When Cs2HgTe (Fm-3m) is calculated with r²SCAN+rVV10, the unit cell volume (16 atoms) is 694.4 Å³ and the volume per atom is 43.40 Å³. We ran r²SCAN-L on KLi2F3 (I4/mmm) and found that its unit cell volume (Z = 2) is 135.1 Å³ and its volume per atom is 11.26 Å³.